DFT results

crystal, space group, theory, net magnetic moment [μB/atom]
Li3V(HPO4)(PO4)(OH), #12, r²SCAN+U, 0.12